{"compound": "HgSTe (Te content 76.2%)", "space_group": "P3_221", "system": "random mixed crystal", "method": "HSE06 hybrid DFT", "calculated band gap with spin-orbit coupling [eV]": 1.18, "calculated least direct gap [eV]": 1.37, "calculated gap bowing [eV]": 0.30}